First-principles data

Calculations on BaAu<sub>2</sub>GeS<sub>4</sub> (C222<sub>1</sub>, No. 20) (calculated at 600 K) with r²SCAN yield a median mean free path of heat-carrying phonons of 6.3 nm, a median group speed of heat-conducting phonon modes of 1.3 km s⁻¹ and a median τ of heat-carrying phonons of 4.9 ps.

With r2SCAN+rVV10 shifted to the HSE06 gap, we obtain for LiRbSiAs2 (C2/m) a RI (long-wavelength limit) of 2.77, an electronic dielectric constant of 7.65, an index of refraction at 589 nm of 2.96, a birefringence Δn at long wavelengths of 0.417, a 589 nm birefringence of 0.375 and a direct absorption onset at α = 1 μm⁻¹ of 0.89 eV.

Calculations on ScSbO<sub>4</sub> (I4<sub>1</sub>md, No. 109) with r²SCAN yield a highest principal lattice thermal conductivity (LTC) at 300 K from an r2SCAN phonon BTE calculation of 22.05 W/m·K and a r2SCAN lattice thermal conductivity to linear CTE ratio κ<sub>L</sub>/α at 300 K of 5.22 MW/m.

Calculations on CuIn5Se4S4 (P-42m) with r2SCAN+rVV10 yield an average on-site force constant of Cu of 56 N/m, an average on-site force constant of In of 147 N/m, an average on-site force constant of Se of 117 N/m and an average on-site force constant of S of 132 N/m.

Calculations on Y<sub>3</sub>Sc<sub>3</sub>IrSi<sub>2</sub> (P-62m, No. 189) with r²SCAN yield an Y 4d PDOS at E<sub>F</sub> (states/eV/Y atom) of 0.73, a Sc 3d PDOS at E<sub>F</sub> (states/eV/Sc atom) of 0.87, an Ir 5d PDOS at E<sub>F</sub> (states/eV/Ir atom) of 0.34 and a Si 3p PDOS at E<sub>F</sub> (states/eV/Si atom) of 0.14.

Calculations on a (31-1) slab of TlAuBr<sub>4</sub> (C2/c, No. 15) with r2SCAN+rVV10 yield an E<sub>surf</sub> of 0.23 J/m2.

With r²SCAN, we obtain for a (110) slab of MgZnS<sub>2</sub> (Pna2<sub>1</sub>, No. 33) an E<sub>surf</sub> of 0.54 J/m2.

With spin-polarised G0W0 from HSE06 (with r2SCAN+U's spin-orbit coupling added), we obtain for beta-cobalt(II) pyroarsenate (C2/m, No. 12) a splitting between majority- and minority-spin CBMs (HSE06-based G0W0, SOC included) of 0.00 eV, an E<sub>g</sub> (HSE06+G0W0+SOC) of 4.73 eV and an offset of the lowest unoccupied d level above the conduction band edge from HSE06-based G₀W₀ including spin-orbit coupling of 1.54 eV.

Calculations on Ir<sub>7</sub>In (Fm-3m, No. 225) with r²SCAN yield a softest optical mode frequency at q = 0 (negative if unstable) of 84.90 cm⁻¹.

Calculations on NiSi<sub>2</sub> (110) deposited on LuNbO<sub>4</sub> (010) with r2SCAN+rVV10 (remark: this method failed a lab check: work of separation) yield a W<sub>sep</sub> of 0.26 J/m2.

Calculations on MgVIr<sub>2</sub> (P4/mmm, No. 123) with r²SCAN (remark: metallic, and in good metals electrons carry most of the heat) yield a bulk-to-shear modulus ratio of 1.93, a v<sub>l</sub> of 4.93 km s⁻¹, a sound velocity v<sub>T</sub> (shear mode) of 2.73 km s⁻¹, a mean acoustic wave velocity of 3.04 km s⁻¹, a Debye temperature θ<sub>D</sub> of 372 K and a κ<sub>ph</sub>,min of 0.98 W/m·K.

Calculations on Ca<sub>2</sub>Rh<sub>3</sub>Si (P6<sub>3</sub>/mmc, No. 194) with r²SCAN yield an average Bader charge of Ca of 1.29 e, an average Bader charge of Rh of -0.98 e and an average Bader charge of Si of 0.35 e.

With r2SCAN+rVV10, we obtain for MgAl<sub>2</sub>Cl<sub>8</sub> (magnesium chloroaluminate) (C2/c, No. 15) an E<sub>hull</sub> of 20 meV atom⁻¹, an E<sub>coh</sub> of 3.74 eV/atom and a mass density of 2.16 g/cm^3.

Calculations on a-Te<sub>0.89</sub>P<sub>0.11</sub> with r2SCAN with HSE06's shift (remark: a learned potential made the glass; this method failed a lab check: Tauc gap, between like materials) yield a calculated Tauc-plot optical bandgap of 0.462 eV.

Calculations on SnSbSe (R-3m, No. 166) with r2SCAN+rVV10 yield a main component V<sub>zz</sub> of the EFG tensor at Sn of -7.10 ×10²¹ V/m², a tin electric field gradient (EFG) asymmetry parameter of 0.00, a main component V<sub>zz</sub> of the EFG tensor at Sb of -6.42 ×10²¹ V/m², an antimony electric field gradient (EFG) asymmetry parameter of 0.00, a Sb quadrupolar coupling constant C<sub>Q</sub> (absolute value) of 84.3 MHz and a highest NQR transition frequency for Sb of 25.3 MHz.

With r²SCAN, we obtain for Nb3Ir (Pm-3n) (+0.5% biaxial strain in the (001) plane) a mass density of 11.37 g/cm^3, an avg. NN distance r<sub>NN</sub> of 2.655 Å, a min. Nb–1NN distance of 2.568 Å, a distance from niobium to the furthest atom in its first coordination sphere of 3.166 Å and a relative change in the (001) interplanar spacing of -0.273 %. When unstrained Nb3Ir (Pm-3n) is measured, the density is 11.52 g/cm³.